Computed values

According to r2SCAN with HSE06 band edges, NiOs on amorphous Al2O3 (remark: a learned potential made the glass; doubtful) has a ΦBp of 3.87 eV.